Task: estimate the r²SCAN+rVV10 result for α-cadmium indium selenide (T = 300 K).
Answer: lattice thermal conductivity κ_L 4.3 W m-1 K-1, isotopically pure κ_ph 4.4 W m-1 K-1, lattice thermal conductivity at a grain size of 100 nm 2.7 W m-1 K-1, phonon thermal diffusivity D_ph 3.1 mm²/s, heat capacity at constant volume (C_v) 1.39 MJ/(m³ K) and heat-capacity-weighted anharmonic linewidth (% of frequency) 1.1

Q: What does r²SCAN+U give for orthorhombic CuMgPtO4 (space group Imma)?
A: The copper electric field gradient (V_zz) is -23.2 ×10²¹ V/m², the quadrupole asymmetry parameter for copper is 0.10, the modulus of the copper nuclear quadrupole coupling e²Qq/h is 124 MHz, the Cu NQR frequency ν_NQR (highest line) is 61.9 MHz, the magnesium electric field gradient (V_zz) is 0.86 ×10²¹ V/m² and the quadrupole asymmetry parameter for magnesium is 0.17.

Q: What does r²SCAN+U give for monoclinic BaSr2Mn2Si4O14 (space group C2)?
A: The root mean square displacement (RMSD) of Mn along the crystallographic a axis at 298 K is 0.075 Å, the u_rms(Mn) along b at 298 K is 0.070 Å, the rms displacement of Mn along c at 298 K is 0.067 Å, the root mean square displacement (RMSD) of Si along the crystallographic a axis at 298 K is 0.070 Å, the u_rms(Si) along b at 298 K is 0.068 Å and the rms displacement of Si along c at 298 K is 0.068 Å.

Q: What does r²SCAN+rVV10 give for orthorhombic NiTiTe2 (space group Pmna)?
A: The calculated E_g is 0.00 eV.

Task: estimate the r²SCAN result for Rb2PrPuO6 (space group Fm-3m).
Answer: splitting between the top valence band and the next same-spin band 0.00 eV

Task: estimate the r²SCAN result for monoclinic Sr2Pd6AuSb (space group C2/m).
Answer: strontium electric field gradient (V_zz) 1.70 ×10²¹ V/m², quadrupole asymmetry parameter for strontium 0.06, modulus of the strontium nuclear quadrupole coupling e²Qq/h 12.5 MHz, Sr NQR frequency ν_NQR (highest line) 2.09 MHz, antimony electric field gradient (V_zz) -15.4 ×10²¹ V/m² and quadrupole asymmetry parameter for antimony 0.29

Task: estimate the PET-OMAD-S (machine-learned potential) result for orthorhombic TiMo2TaSi4 (space group Pmm2) (+1.5% uniaxial deformation along [010]).
Answer: lowest ω_opt(Γ) (< 0 if imaginary) 94.55 1/cm

Task: estimate the r²SCAN result for tetragonal CaUSbO2 (space group I4mm).
Answer: Sb 5p orbital occupancy per atom 3.9, occupied Sb 5p band center relative to the Fermi level -1.91 eV, O 2p orbital occupancy per atom 4.8 and occupied O 2p band center relative to the Fermi level -5.14 eV

Task: estimate the r²SCAN+rVV10 result for orthorhombic Y4PTe3 (space group Cmmm).
Answer: DOS at the Fermi level (SOC included) 0.40 per eV per atom

Task: estimate the HSE06 with spin–orbit coupling result for electron transport in tetragonal BaSi2P2 (space group P42mc).
Answer: 900 K Seebeck coefficient when doped to 1e+18 carriers per cubic centimeter -695 uV/K, 900 K Seebeck coefficient when doped to 1e+19 carriers per cubic centimeter -498 uV/K, 900 K Seebeck coefficient when doped to 1e+20 carriers per cubic centimeter -301 uV/K and 900 K Seebeck coefficient when doped to 1e+21 carriers per cubic centimeter -114 uV/K

Q: What does r²SCAN+rVV10 give for orthorhombic La4Bi3As (space group Cmmm)?
A: The solar absorptance at zero transmittance is 61 %, the VLT (10 nm film) is 41 %, the hyperbolic spectral bandwidth Δ(ħω) is 0.00 eV and the mean interband ε″ (800–2500 nm) is 11.

Q: What does optPBE-vdW give for monoclinic TiAu6In (space group C2/m)?
A: The ΔE_f is -0.21 eV/atom.

Task: estimate the r²SCAN result for CaPdAs (space group Pnma).
Answer: hyperbolic spectral bandwidth Δ(ħω) 0.00 eV and mean interband ε″ (800–2500 nm) 16

Task: estimate the r²SCAN with HSE06 band edges result for a S vacancy (V_{S}) in orthorhombic ordered MgSe0.8S0.2 (space group Immm) (remark: further charges may be stable).
Answer: E(2+/+) - E_VBM 1.98 eV, E_CBM - E(2+/+) 0.72 eV, E(+/0) - E_VBM 2.23 eV and E_CBM - E(+/0) 0.47 eV

Q: What does r²SCAN give for orthorhombic BaZn2Ga (space group Amm2)?
A: The average volume of barium atoms by Bader partitioning is 29.2 Å³, the average volume of zinc atoms by Bader partitioning is 20.5 Å³ and the average volume of gallium atoms by Bader partitioning is 25.1 Å³.

Q: What does r²SCAN give for monoclinic Ca4SiN4 (space group P21/c) (T = 300 K)?
A: The lattice thermal conductivity κ_L is 3.5 W m-1 K-1, the isotopically pure κ_ph is 3.5 W m-1 K-1, the lattice thermal conductivity at a grain size of 100 nm is 2.6 W m-1 K-1, the phonon thermal diffusivity D_ph is 1.6 mm²/s, the heat capacity at constant volume (C_v) is 2.14 MJ/(m³ K) and the heat-capacity-weighted anharmonic linewidth (% of frequency) is 1.8.

Task: estimate the r²SCAN result for monoclinic Y5N4 (space group P21).
Answer: ΔE_f -1.73 eV/atom

Q: What does r²SCAN+rVV10 give for orthorhombic SrY3Se4 (space group Cmmm)?
A: The volume per atom is 24.9 Å^3/atom.

Q: What does GGA-PBEsol give for tetragonal HgAlInSe4 (space group I-4) (remark: doubtful)?
A: The mean high-frequency relative permittivity is 8.363 and the mean long-wavelength refractive index is 2.892.

Q: What does r²SCAN give for α-zinc molybdate?
A: The shear modulus G is 28 GPa and the Young modulus is 73 GPa.

Q: What does r²SCAN give for cubic SrRh4As12 (space group Im-3)?
A: The superconducting gap parameter Δ is 0.77 meV, the spread in the pairing gap Δ is 50 %, the London magnetic penetration depth is 120 nm, the coherence length in the superconducting state is 41 nm, the renormalized Sommerfeld coefficient γ_0(1 + λ_ep) is 35 mJ/(K² mol of formula units) and the Fermi-level density of states g(E_F) summed over spin is 0.52 per eV per atom.

Task: estimate the r²SCAN+rVV10 result for orthorhombic Ba3CeTe7 (space group Imm2).
Answer: volume per atom 37.8 Å^3/atom

Q: What does r²SCAN give for amorphous P14Se86 (remark: a learned potential made the glass)?
A: The static dielectric constant is 9.194.

Task: estimate the r²SCAN+rVV10 result for a-Al2O3-SiO2 (molar ratio 47.1:52.9) (remark: a learned potential made the glass).
Answer: mass density (ρ) 2.817 g cm⁻³, Young modulus 112.165 GPa, average cation coordination number 4.298, average bond length 1.741 Å and ΔE_f -3.090 eV/atom

Task: estimate the r²SCAN+rVV10 result for hexagonal BN(0001) on top of tetragonal KInTe2(100).
Answer: work of separation per unit area 0.182 J/m2, minimum interfacial distance 3.60 Å and interface dipole (ID) -0.191 eV

Task: estimate the r²SCAN+rVV10 result for a neutral W vacancy (V_{W}) in tetragonal Ta2WCo9 (space group P4/mmm) (48-atom supercell).
Answer: DOS within ~0.4 eV of E_F 0.935 states/eV per atom

Q: What does r²SCAN+rVV10 give for C11H12BrClN2O2 (space group P-1)?
A: The volume per atom is 10.5 Å^3/atom.

Task: estimate the r²SCAN+rVV10 result for La4AuTeSe2 (space group P2/m).
Answer: La 5d orbital occupancy per atom 2.2, occupied La 5d band center relative to the Fermi level -2.64 eV, La 4f orbital occupancy per atom 0.2, occupied La 4f band center relative to the Fermi level -2.50 eV, Au 5d orbital occupancy per atom 9.5 and occupied Au 5d band center relative to the Fermi level -5.00 eV

Q: What does HSE give for H on O's site in amorphous Al2O3 (mean over sites) (remark: this method failed its lab check; a learned potential made the glass)?
A: The defect U_eff, charge state 0 is -0.85 eV.

Q: What does HSE06 with spin–orbit coupling give for holes in Mg3In2F8 (space group C2/m)?
A: The highest power factor normalised by the relaxation time at 300 K is 7.6 ×10¹⁰ W/(m K² s), the highest power factor normalised by the relaxation time at 600 K is 17 ×10¹⁰ W/(m K² s) and the highest power factor normalised by the relaxation time at 900 K is 24 ×10¹⁰ W/(m K² s).

Task: estimate the r²SCAN+rVV10 result for hexagonal TlYSe2 (space group P63/mmc).
Answer: Tl 6s orbital occupancy per atom 1.9, Tl 6s-band center vs. VBM (occupied states) -4.91 eV, Tl 6p orbital occupancy per atom 0.9, Y 4d orbital occupancy per atom 1.8, Se 4p orbital occupancy per atom 4.7 and Se 4p-band center vs. VBM (occupied states) -2.55 eV

Q: What does r²SCAN+rVV10 give for monoclinic KAcSnSe3 (space group P21/m)?
A: The Sn 5s-band center vs. VBM (occupied states) is -5.94 eV, the Sn 5p orbital occupancy per atom is 2.0, the Se 4p orbital occupancy per atom is 4.7 and the Se 4p-band center vs. VBM (occupied states) is -1.94 eV.